First-principles data

| Formula | Space group | Functional | Result |
|---|---|---|---|
| MoTi2V3 | R-3m, rhombohedral | DFT (LDA) | unit cell volume (hexagonal axes) 260.2 Å³; number of atoms in the cell 18 |
| SrTiNi2Sb2 | R3m | MACE-MPA-0 (machine-learned potential) | unit cell volume (hexagonal axes) 390.3 Å³; number of formula units Z 3 |
| Mg3PbS | Pm-3m, cubic | r2SCAN+rVV10 | unit cell volume (5 atoms) 112.2 Å³ |
| ordered HgI0.5Br1.5 | C2, monoclinic | r2SCAN+rVV10 | unit cell volume 414.2 Å³; number of atoms in the cell 12 |